DFT results

orthorhombic TiMoPt2 [Pmma, #51] by r²SCAN → cell volume V 242.9 Å³, number of atoms in the cell 16